First-principles data

1. rhombohedral C₂MgO₆Pb (R3̄): DFT-HSE06 computed smallest valence-to-conduction band separation at the same k-point 5.95 eV, computed SOC-corrected band gap 5.19 eV, computed direct band gap with SOC 5.31 eV
2. GaAlAsP (I212121): DFT-HSE06 computed smallest valence-to-conduction band separation at the same k-point 2.20 eV, computed SOC-corrected band gap 2.07 eV